| Crystal | Symmetry | System | Method | Remark | Result |
|---|---|---|---|---|---|
| amorphous alumina with a Sn₃Mo overlayer | - | - | r2SCAN with HSE06 band edges | a learned potential made the glass; doubtful | p-type Schottky barrier height 4.118 eV |
| BaIn2Sn8 | C2/m | - | r2SCAN meta-GGA | - | n(Ba 5p) per atom summed over filled states 6.0; occupied Ba 5p band center relative to the Fermi level -14.65 eV; n(In 5s) per atom summed over filled states 1.4; occupied In 5s band center relative to the Fermi level -4.60 eV; n(In 5p) per atom summed over filled states 1.6; occupied In 5p band center relative to the Fermi level -3.77 eV |
| orthorhombic Ca₅Sn | Cmmm | - | r2SCAN meta-GGA | - | average imaginary part of the interband relative permittivity (800–2500 nm) 24 |
| h-BN | P6₃/mmc | aluminum replacing boron paired with a missing boron atom | HSE06 hybrid DFT | another spin is within 0.1 eV | net spin magnetic moment ms at defect charge -1 0 Bohr magnetons |
| monoclinic CdC₄N₂H₄Cl₂ | C2/m | bromine replacing chlorine, host decomposition products as atomic reservoirs | r2SCAN+rVV10 with HSE06 band edges | further charges may be stable | formation energy at the VBM for charge state 0 0.02 eV |
| tetragonal Ba₃BeON₂ | P4/mmm | - | HSE06 hybrid DFT | - | calculated minimum direct energy gap 1.51 eV; calculated band gap with SOC 1.39 eV |
| hexagonal V₃Ni₁₂Al | P-6m2 | - | r2SCAN with spin–orbit coupling | - | net spin magnetization 0.10 T |
| cubic RbK₂VO₄ | P2₁3 | - | r2SCAN meta-GGA | - | density ρ 3.20 g/cc; cohesive energy 4.66 eV atom⁻¹ |
| triclinic Li₂PbPaCl₈ | P-1 | - | r2SCAN+rVV10 | - | μ_Pa 0.92 Bohr magnetons |
| Ca4YZn5 | P4/mmm | - | r2SCAN meta-GGA | - | absorption cross section per unit volume of a small sphere in water from 400 to 700 nm 27 μm²/μm³; absorption cross section per unit volume of a small sphere in water from 700 to 1350 nm 7.8 μm²/μm³ |
| monoclinic Cs₃TlU₂Se₆ | C2/m | - | r2SCAN+rVV10 | - | ΔE to next VB (same spin) 0.23 eV |
| orthorhombic VIr₂Al₈ | Immm | - | r2SCAN meta-GGA | - | wavelength at the reflectance minimum 520 nm; dip reflectance 44 % |
| orthorhombic Mn₂Pd₅Pt | Pbam | - | r2SCAN meta-GGA | - | μ_Mn 4.16 Bohr magnetons; μ_Pt 0.26 Bohr magnetons |
| tetragonal ZrTa₂W | P4/mmm | - | r2SCAN meta-GGA | - | ħω_p 5.92 eV; rms band velocity at the Fermi level 4.22 ×10⁵ m/s; bulk resistivity × electron mean free path 6.62 ×10⁻¹⁶ Ω m²; smallest intraband plasma frequency 4.85 eV; plasma frequency along the direction where it is highest 6.39 eV; resistivity–mean free path product along the best axis 5.50 ×10⁻¹⁶ Ω m² |
| orthorhombic Zr₂WO₄(PO₄)₂ | - | cobalt replacing zirconium, growth conditions giving the lowest defect formation energy | r2SCAN with HSE06 band edges | further charges may be stable | formation energy at the VBM for charge state +2 2.76 eV; formation energy at the VBM for charge state +1 2.21 eV; formation energy at the VBM for charge state 0 2.88 eV; formation energy at the VBM for charge state -1 4.58 eV; formation energy at the VBM for charge state -2 7.93 eV; formation energy at the VBM for charge state -3 13.34 eV |
| rhombohedral CaTiF₆ | R-3 | - | r2SCAN meta-GGA | - | hole eff. mass (ab plane) 12 m0; hole effective mass along the c axis 12 m0 |